Simulation summary

[r²SCAN+rVV10] Bi2HgO6Ti (R3, No. 146): ρ_calc = 9.08 g cm⁻³, energy above the convex hull of competing phases = 64 meV per atom, cohesive energy E_c = 4.50 eV/atom
[r²SCAN] F7LaPb2 (C2/m, No. 12), non-spin-polarized: ρ_calc = 6.97 g cm⁻³